According to r2SCAN meta-GGA, Au6In2Sn (C2/m) has a color coordinate L* of 86, an a* of -1, a yellowness (b*) of 2 and a CIE 1976 a,b chroma of 2.
At the r2SCAN meta-GGA level, K₂AgF₃ (Immm) shows an electron effective mass for density of states calculations of 0.59 m0, an effective density of states for electrons at room temperature of 1.1e+19 cm^-3, an energy difference between the first and second conduction bands of 4.13 eV, an effective mass (holes) of 2.8 m0, a mdh* of 9.9 m0 and a valence-band effective DOS at room temperature of 7.9e+20 cm^-3.
At the HSE06+D3 level, CdBeTe₂ (Pna2₁) shows a computed direct band gap of 2.67 eV, a computed Eg (with SOC) of 2.37 eV, a density ρ of 5.88 g cm⁻³ and a decomposition energy ΔEd (compound minus competing phases) of 19 meV/atom.
According to HSE06+D3, Hf2ZrS4Se2 (Cm) has a unit-cell parameter a of 19.06 Å, a unit cell dimension b of 3.669 Å, a c lattice constant of 6.148 Å, a density ρ of 5.672 g cm⁻³, a mean distance to the closest neighbouring atom of 2.560 Å and a β (conventional cell) of 90.09 deg.